Computed values

r2SCAN+rVV10 predicts that Fd-3m YRh2(111) on P63/mmc Zn(0001) has an ideal work of separation of 3.15 J/m^2, a shortest interfacial contact distance of 2.50 Å and a ΔΦ (film relative to the substrate) of -0.830 eV.
r2SCAN+rVV10 gives RbSmS2(10-14) (R-3m) with a La2SiO5(010) (P2_1/c) overlayer an ideal work of separation of 0.74 J/m^2, a shortest interfacial contact distance of 2.24 Å and an interfacial dipole of -0.44 eV.
r2SCAN+rVV10 gives LaRh(111) (Cmcm) with a RuAl(110) (Pm-3m) overlayer, coincidence cell 3 an ideal work of separation of 2.85 J/m^2, a shortest interfacial contact distance of 2.46 Å and a ΔΦ (film relative to the substrate) of 1.60 eV.
r2SCAN+rVV10 predicts that Cr3Si(100) (Pm-3n) with an Al(100) (Fm-3m) overlayer has an ideal work of separation of 3.46 J/m^2, a shortest interfacial contact distance of 2.44 Å and a ΔΦ (film relative to the substrate) of 0.363 eV.
r2SCAN+rVV10 predicts that RbYS2(10-14) (R-3m) with a SrF2(110) (Fm-3m) overlayer, coincidence cell 2 has an ideal work of separation of 0.766 J/m^2, a shortest interfacial contact distance of 2.33 Å and an interfacial dipole of -1.17 eV.
r2SCAN+rVV10 predicts that SnF3(100) (Fm-3m) with a Cu2ZnSiS4(110) (Pmn2_1) overlayer has an ideal work of separation of 0.30 J/m^2, a shortest interfacial contact distance of 2.05 Å and an interfacial dipole of -0.10 eV.
r2SCAN+rVV10 predicts that GdScO3(100) (Pnma) with a Ti2GaN(0001) (P6_3/mmc) overlayer (remark: this method failed a lab check: work of separation) has an ideal work of separation of 2.36 J/m^2.
r2SCAN+rVV10 gives Mo5Si3(100) (I4/mcm) with an InTe(100) (Fm-3m) overlayer an ideal work of separation of 1.95 J/m^2, a shortest interfacial contact distance of 2.71 Å and a ΔΦ (film relative to the substrate) of 0.110 eV.
r2SCAN+rVV10 gives I4/m Nb5Se4(110) on Fm-3m Cu(110) an ideal work of separation of 1.73 J/m^2, a shortest interfacial contact distance of 2.27 Å and a ΔΦ (film relative to the substrate) of -0.802 eV.
r2SCAN+rVV10 predicts that GaS(0001) (P6_3/mmc) with a Sb2Te(0001) (P-3m1) overlayer (remark: this method failed a lab check: work of separation) has an ideal work of separation of 0.23 J/m^2.
r2SCAN+rVV10 predicts that Si2CN4(100) (Aea2) with a Pt2Ge(10-10) (P-62m) overlayer (remark: this method failed a lab check: work of separation) has an ideal work of separation of 1.50 J/m^2.
r2SCAN+rVV10 gives Ba2ZnBi2(010) (Ibam) with a Rb2TeCl6(100) (Fm-3m) overlayer an ideal work of separation of 0.25 J/m^2, a shortest interfacial contact distance of 3.13 Å and an interfacial dipole of -0.25 eV.
r2SCAN+rVV10 predicts that CsS(011) (Immm) with a KCl(100) (Fm-3m) overlayer has an ideal work of separation of 0.195 J/m^2, a shortest interfacial contact distance of 3.38 Å and an interfacial dipole of 0.613 eV.
r2SCAN+rVV10 predicts that Te(10-10) (P3_121) with a BeO(11-20) (P6_3mc) overlayer has an ideal work of separation of 0.27 J/m^2, a shortest interfacial contact distance of 3.15 Å and an interfacial dipole of 0.08 eV.
r2SCAN+rVV10 gives CdSnP2(110) (I-42d) with a CuI(110) (F-43m) overlayer a work of separation W_sep of 1.02 J/m^2, a shortest interfacial contact distance of 2.18 Å and an interfacial dipole of -0.12 eV.
r2SCAN+rVV10 gives CuSbS2(001) (Pnma) with an Ag(100) (Fm-3m) overlayer (remark: this method failed a lab check: work of separation) an ideal work of separation of 1.00 J/m^2.
r2SCAN+rVV10 predicts that the Cr(110)–YF3(010) interface (remark: this method failed a lab check: a work of adhesion's change between two substrates) has an ideal work of separation of 0.680 J/m^2, a work of adhesion (capped at twice the metal surface energy) of 0.684 J/m^2 and a contact angle of 141 °.
r2SCAN+rVV10 predicts that Pm-3m YPt3(100) on P6/mmm HfB2(10-11) has an ideal work of separation of 4.51 J/m^2 and a shortest interfacial contact distance of 2.09 Å.
r2SCAN+rVV10 gives BaSnO3(100) (Pm-3m) with a KDyS2(0001) (R-3m) overlayer, coincidence cell 3 an ideal work of separation of 0.711 J/m^2, a shortest interfacial contact distance of 2.70 Å and an interfacial dipole of -2.40 eV.
r2SCAN+rVV10 gives TiS3(001) (P2_1/m) with a CaTe(100) (Fm-3m) overlayer an ideal work of separation of 0.328 J/m^2, a shortest interfacial contact distance of 3.22 Å and an interfacial dipole of -0.165 eV.
r2SCAN+rVV10 gives Pt2Si(101) (I4/mmm) with a PaN(111) (Fm-3m) overlayer an ideal work of separation of 3.83 J/m^2, a shortest interfacial contact distance of 2.68 Å and a ΔΦ (film relative to the substrate) of -1.79 eV.
r2SCAN+rVV10 gives YH2(111) (Fm-3m) with a NbPd3(112) (I4/mmm) overlayer an ideal work of separation of 2.48 J/m^2, a shortest interfacial contact distance of 1.90 Å and a ΔΦ (film relative to the substrate) of 2.03 eV.
r2SCAN+rVV10 gives ZnS(110) (F-43m) with an AgAlS2(110) (I-42d) overlayer an ideal work of separation of 0.496 J/m^2, a shortest interfacial contact distance of 2.35 Å and an interfacial dipole of 0.335 eV.
r2SCAN+rVV10 gives SrNiF6(11-20) (R-3m) with a TeO2(101) (P4_12_12) overlayer an ideal work of separation of 0.329 J/m^2, a shortest interfacial contact distance of 2.39 Å and an interfacial dipole of -1.12 eV.